{"formula": "ordered BaSe1.5S0.5", "sg": "P1", "xc": "r2SCAN+rVV10 and r2SCAN", "maximum longitudinal piezoelectric stress coefficient [C/m²]": 0.13, "longitudinal piezoelectric d constant maximised over direction [pC/N]": 3.2, "maximum shear piezoelectric coefficient d [pC/N]": 5.5, "magnitude of the hydrostatic piezoelectric coefficient d_h [pC/N]": 1.0, "effective g_33 along the optimum direction [mV m/N]": 36.1, "highest electromechanical coupling constant K² (thickness mode) [%]": 0.3}
{"formula": "NaCaAlF6", "sg": "P321", "xc": "DFT (r2SCAN)", "maximum longitudinal piezoelectric stress coefficient [C/m²]": 0.02, "longitudinal piezoelectric d constant maximised over direction [pC/N]": 0.5, "maximum shear piezoelectric coefficient d [pC/N]": 1.1, "magnitude of the hydrostatic piezoelectric coefficient d_h [pC/N]": 0.0, "effective g_33 along the optimum direction [mV m/N]": 10.1, "highest electromechanical coupling constant K² (thickness mode) [%]": 0.0}
{"formula": "Zn2GeSiN4", "sg": "I-42m", "xc": "DFT (r2SCAN)", "maximum longitudinal piezoelectric stress coefficient [C/m²]": 0.38, "longitudinal piezoelectric d constant maximised over direction [pC/N]": 1.2, "maximum shear piezoelectric coefficient d [pC/N]": 2.3, "magnitude of the hydrostatic piezoelectric coefficient d_h [pC/N]": 0.0, "effective g_33 along the optimum direction [mV m/N]": 14.4, "highest electromechanical coupling constant K² (thickness mode) [%]": 0.4}
{"formula": "HfNb(PO4)3", "sg": "R3c", "xc": "DFT (r2SCAN)", "maximum longitudinal piezoelectric stress coefficient [C/m²]": 0.08, "longitudinal piezoelectric d constant maximised over direction [pC/N]": 2.6, "maximum shear piezoelectric coefficient d [pC/N]": 3.0, "magnitude of the hydrostatic piezoelectric coefficient d_h [pC/N]": 0.8, "effective g_33 along the optimum direction [mV m/N]": 29.1, "highest electromechanical coupling constant K² (thickness mode) [%]": 0.0}